Crystal; Space group; System; Theory; Remark; Result
barium cuprate (BaCuO2); No. 152; -; r2SCAN+U; -; "VBM offset between the two spin channels 0.12 eV; opposite-spin conduction band edge above the CBM 1.95 eV"
CoCr(PO4)2; No. 11; -; r2SCAN+U; -; "ratio of bulk modulus to shear modulus 1.21; speed of longitudinal sound waves 6.52 km/s; shear wave velocity 4.09 km/s; Debye velocity 4.50 km/s; ΘD 604 K; theoretical minimum κL 1.7 W m-1 K-1"
LaYFe2CGe2; Cm; +1% uniaxial strain along [100], other dimensions held; DFT-r2SCAN; -; "nearest-neighbor distance averaged over all atoms 2.195 angstrom; shortest La–neighbor distance in the first coordination shell 2.726 angstrom; longest center-to-vertex distance in the La coordination polyhedron 2.726 angstrom"
Zr6RhSe2; No. 189; -; DFT-r2SCAN; -; "volume-normalized absorption cross section of a small nanosphere in water (400–700 nm) 14 μm²/μm³; volume-normalized absorption cross section of a small nanosphere in water (700–1350 nm) 3.7 μm²/μm³"
Ba2NBr; No. 166; -; r2SCAN+rVV10; -; "number of electrons in occupied 5p states per Ba atom 6.0; normalized first moment of the occupied Ba 5p projected density of states about the VBM -12.64 eV; number of electrons in occupied 2p states per N atom 4.8; normalized first moment of the occupied N 2p projected density of states about the VBM -0.50 eV; number of electrons in occupied 4p states per Br atom 5.7; normalized first moment of the occupied Br 4p projected density of states about the VBM -4.18 eV"
CaGe2S4; No. 62; -; DFT-r2SCAN; -; "stiffness coefficient c11 59.7 GPa; stiffness coefficient c12 35.2 GPa; stiffness coefficient c13 31.5 GPa; stiffness coefficient c22 65.6 GPa; stiffness coefficient c23 33.6 GPa; stiffness coefficient c33 88.9 GPa"
amorphous Ga15Ge25Se60; -; -; r2SCAN+rVV10; "a learned potential made the glass; this method failed its lab check; its conductivities tend to be low"; thermal conductivity at 600 K from Allen-Feldman theory 0.194 W m-1 K-1
tetragonal CrO2(110) with a cubic TiN(100) overlayer; -; -; r2SCAN+rVV10; -; "work of separation 2.88 J/m2; shortest interatomic distance across the interface 1.77 angstrom; work function difference (TiN minus CrO2) -3.19 eV"
V2MoCo; P4/mmm; -; DFT-r2SCAN; -; "average Bader volume per V atom 10.4 Å3; average Bader volume per Mo atom 17.2 Å3; average Bader volume per Co atom 14.6 Å3"
orthorhombic Ti3Sn; -; ε_biax = -3% in the (001) plane; r2SCAN+D3(BJ); -; "average DOS within approximately ±0.2 eV of the Fermi level 0.821 states/eV per atom; ΔE vs. the undeformed cell 28.13 meV/atom; mean in-plane stress σ∥ (positive = tensile) -9.177 GPa"
IrSi3P3; No. 4; -; DFT-r2SCAN; -; "number of electrons in occupied 5d states per Ir atom 8.0; normalized first moment of the occupied Ir 5d projected density of states about the VBM -2.89 eV; number of electrons in occupied 3p states per Si atom 2.5; number of electrons in occupied 3p states per P atom 3.6; normalized first moment of the occupied P 3p projected density of states about the VBM -3.77 eV"
MnPd3Zn12; No. 123; -; DFT-PBEsol; -; bulk elastic modulus 128 GPa
alpha-PbO2-type GeO2; Pbcn; F on O's site; DFT-HSE06; -; "trap level Et − Ev (+/0) 3.96 eV; trap depth Ec − Et (+/0) 0.02 eV"
Pt3AgAu; No. 1; -; EAM (force field); -; "shear modulus (VRH average) 45.81 GPa; Young's modulus (Voigt–Reuss–Hill average) 127.9 GPa; highest zone-center phonon frequency of the computed cell 184.9 cm-1; energy relative to the Cm ordering 0.104 meV/atom; Poisson's ratio from the Hill-averaged bulk and shear moduli 0.396; longitudinal sound velocity vl (polycrystalline) 3.740 km/s"
tetragonal AlInP2(100) [zincblende (110)] with a cubic Mo3Ge(110) overlayer; -; -; r2SCAN+rVV10; this method failed a lab check: work of separation; work of separation 3.40 J/m2
K2CaNpSe4; No. 10; -; DFT-HSE06; -; computed Eg (direct) 2.19 eV